Formula & Symmetry & measured & Functional & Remark & E$_f$ [eV per atom] \\
\hline
wolframite InTaO4 & P2/c & - & HSE06 & - & -2.45 \\
BeMoO$_4$ & P3$_1$21, trigonal & - & r2SCAN+U & - & -2.28 \\
Mg$_3$PbSe$_4$ & P$\bar{4}$3m, cubic & - & PBEsol & - & -0.94 \\
RuIr$_3$B & P3m1, trigonal & - & r2SCAN & - & -0.09 \\
Co$_3$MnFeSe$_4$ & P$\bar{4}$2m, tetragonal & - & r2SCAN & - & -0.29 \\
Li$_9$Al$_3$B$_{16}$ & R$\bar{3}$m, rhombohedral & - & r2SCAN & - & -0.17 \\
TiIrBe2 & Fm-3m & - & r2SCAN & - & -0.60 \\
GaAl$_2$P$_2$N & Cm, monoclinic & - & PBEsol & - & -0.62 \\
HfZrV2N4 & Cmmm & - & PET-OMat-S (machine-learned potential) & not the ground state & -1.35 \\
BiBrF$_2$ & R3m, rhombohedral & - & vdW-DF-cx & - & -1.83 \\
KBr2Cl & P2/m & - & PBE0 & - & -1.05 \\
KSb(BF$_4$)F$_3$ & R3m, rhombohedral & - & r2SCAN+rVV10 & - & -2.86 \\
CaCd$_2$Sb$_2$ & P$\bar{3}$m1, trigonal & - & PBEsol & - & -0.45 \\
Hf2Ge3Sb & P21/m & - & r2SCAN & - & -0.42 \\
CuTlTe$_2$ & I$\bar{4}$2d, tetragonal & CuTlTe2 (phase not stated): formation enthalpy = -72.6 kJ/mol, or -0.188 eV/atom (298 K, EMF) & PBEsol & - & -0.08 \\
V$_2$MoB$_6$ & R$\bar{3}$m, rhombohedral & - & r2SCAN & doubtful: it includes the strain energy of another functional's geometry & -0.60 \\